Calculated properties

Crystal; Symmetry; Method; Result
W₄La₂SiGe₃C₂; I4mm; MS1; "volume of the conventional unit cell 399.0 Å³; number of formula units Z 2; volume per atom 16.62 Å³"
ZnSnN2; P-4m2; PET-OMat-S+D3(BJ) (machine-learned potential); "cell volume V 54.32 Å³; number of formula units Z 1; volume per atom 13.58 Å³"